DFT results

DFT (LDA) gives Th₂CuAgAs₂O₂ in P4̄m2, tetragonal a reflectance (589 nm) of 47.45 %, an optical constant n at 589 nm of 4.447, an extinction coefficient at 589 nm of 2.044, an optical constant n at 193 nm of 2.189 and an extinction coefficient at 193 nm of 1.860.